First-principles data

According to DFT (r2SCAN), TiCoIrAl (#216) has an energy above hull of 0.0 meV/atom, a cohesive energy of 5.93 eV/atom, a states at Fermi level of 0.28 per eV per atom, an unenhanced Sommerfeld coefficient of 2.68 mJ/(mol K²), a density of 10.07 g/cm³ and a formation energy with spin-orbit coupling of -0.894 eV/atom.
According to DFT (r2SCAN), AgGa4Al (#15) has an energy above hull of 123 meV/atom, a cohesive energy of 2.86 eV/atom, a states at Fermi level of 0.36 per eV per atom, an unenhanced Sommerfeld coefficient of 5.16 mJ/(mol K²) and a density of 6.43 g/cm³.
At the PET-OMAD-S (machine-learned potential) level, La2O2Te (#139) shows an entropy at 298.15 K of 170.40 J/(mol K).
At the DFT (r2SCAN) level, Y3Pt9GaB2 (#164) shows an energy above hull of 82 meV/atom, a cohesive energy of 6.19 eV/atom, a states at Fermi level of 0.14 per eV per atom, an unenhanced Sommerfeld coefficient of 5.0 mJ/(mol K²), a density of 13.69 g/cm³ and a formation energy with spin-orbit coupling of -0.902 eV/atom.
According to PBEsol+DMFT, Sc2V2O7 (#12) has an electronic heat capacity coefficient γ of 140.1 mJ/(mol K²).
According to DFT (r2SCAN), La8Co3Ir2 (#12) has an energy above hull of 131 meV/atom, a cohesive energy of 4.83 eV/atom, a states at Fermi level of 0.66 per eV per atom, an unenhanced Sommerfeld coefficient of 20.3 mJ/(mol K²), a density of 7.29 g/cm³ and a formation energy with spin-orbit coupling of -0.215 eV/atom.
At the PBEsol+DMFT level, CaNbO3 (#62) shows an electronic heat capacity coefficient γ of 7.265 mJ/(mol K²).
At the DFT (r2SCAN) level, La2ZnTi2O8 (#115) shows a vibrational entropy (50 K) of 17 J/(mol K), a vibrational entropy (100 K) of 66 J/(mol K), a vibrational entropy (200 K) of 178 J/(mol K), a vibrational entropy (298 K) of 270 J/(mol K), a vibrational entropy (600 K) of 469 J/(mol K) and a vibrational entropy (1000 K) of 628 J/(mol K).